At the CHGNet 0.3.0+D3(BJ) (machine-learned potential) level, GeSiN2O (Cm) shows a unit cell volume (20 atoms) of 251.3 Å³ and a volume per atom of 12.57 Å³.
According to PET-OMAD-S (machine-learned potential), Ag2GeSeTe2 (Cmc2_1) has a volume of the conventional unit cell (24 atoms) of 682.4 Å³.